Computed values

Crystal; Space group; Method; Remark; Result
orthorhombic RuAs (ruthenium monoarsenide); Pnma; r2SCAN; -; total moment μ_tot 0.00 μB per formula unit
VP2O7; Fdd2; r2SCAN+U; -; total spin moment 0.00 μB per formula unit
monoclinic SiBr2Cl; C2/m; r2SCAN+D4; -; total magnetic moment 0.00 μB per formula unit
Hf2VSSe5; P3m1; PBEsol; another spin order may be lower; magnetic moment per formula unit 1.07 μB
monoclinic Na3CaMnN3; C2/m; r2SCAN; -; total spin moment per formula unit 0.00 μB
monoclinic Y5GaTe5; C2/m; r2SCAN+rVV10; -; total spin moment 0.00 μB per formula unit
LaPt2Si2; I4/mmm; r2SCAN; -; net moment per formula unit 0.00 μB
orthorhombic NiTeO4; Cmmm; r2SCAN+rVV10; -; magnetic moment 0.00 μB/formula unit
monoclinic NaCaZr2F11; Cm; r2SCAN; -; magnetic moment 0.00 μB per formula unit
Cs2MnCl5Br; I4mm; optB88-vdW+U+SOC; another spin order may be lower; total spin moment 3.01 μB/formula unit
monoclinic NiRuP4; P21; r2SCAN; -; total spin moment 0.00 μB/formula unit
Ni3N; P-6m2; LDA; -; total magnetic moment 0.46 μB per formula unit
cubic Mg2RuH6; Fm-3m; r2SCAN; -; total magnetic moment 0.00 μB/formula unit
cubic Li2PdTl; F-43m; r2SCAN; -; total magnetic moment per formula unit 0.00 μB
TaCo2; Fd-3m; PBEsol; -; magnetic moment 0.56 μB per formula unit
orthorhombic SrRhPt; Imma; r2SCAN; -; total spin moment 0.00 μB per formula unit
trigonal Hf2GeSeS4; P3m1; HSE06; -; total spin moment per formula unit 0.00 μB
NiFeS2; Pccm; r2SCAN+rVV10; -; net magnetic moment 0.00 μB per formula unit
CsKCoH3; C2/m; r2SCAN; -; magnetic moment 0.00 μB per formula unit
monoclinic TaNi3; P21/m; r2SCAN; -; magnetic moment 0.00 μB per formula unit
MnSn4; Im-3m; r2SCAN; -; net moment 3.75 μB/formula unit
tetragonal ZnGa2HfN4; I-42m; HSE06; -; magnetic moment 0.00 μB/formula unit
cubic ZnIn2Se4 (zinc indium selenide); Fd-3m; r2SCAN; -; net magnetic moment 0.00 μB per formula unit
ZnGaTe2I; C2221; r2SCAN+rVV10; -; total moment μ_tot 0.00 μB per formula unit
tetragonal RbAgCdTe2; I-4m2; r2SCAN; -; magnetic moment 0.00 μB/formula unit
rhombohedral ZnMoF6; R-3; r2SCAN+U; -; magnetic moment 2.0 μB per formula unit
cubic Li2AlGe; Fm-3m; r2SCAN; -; net magnetic moment 0.00 μB/formula unit
Cs3Mn2InBr9; P-3m1; r2SCAN+U+rVV10; -; total spin moment 0.00 μB per formula unit
MoCuO4; Cmmm; HSE12s; another spin order may be lower; total spin moment 1.00 μB per formula unit
tetragonal NaRh2Si2; I4/mmm; PBEsol; -; total magnetic moment per formula unit 0.00 μB
Ac6OsO12; R-3; r2SCAN; the magnetic order is undecided; magnetic moment 2.00 μB/formula unit
Ge4SeS7; Cc; optB86b-vdW; -; magnetic moment 0.00 μB/formula unit